Simulation summary

γ-bismuth stannate; PET-OMAD-S (machine-learned potential); mean atomic volume: 14 Å^3/atom
Al4Cu2HfSc in #38; r²SCAN; imaginary part of the interband dielectric function at 3 eV: 15; imaginary part of the interband dielectric function at 5 eV: 12
silicon (Si), Sb–Ni complex (Sb_Si–Ni_i); HSE; Eb for Fermi level at the valence band maximum (positive if bound): -0.12 eV; Eb for Fermi level in the middle of the gap (positive if bound): -0.12 eV; Eb for Fermi level at the conduction band minimum (positive if bound): -0.12 eV; Eb for neutral pair from neutral constituents (positive if bound): -0.12 eV
TiCr2Na2S6 in #12, T = 300 K; r²SCAN; cutoff frequency for 50% of the phonon heat transport: 70 cm^-1; cutoff frequency for 90% of the phonon heat transport: 170 cm^-1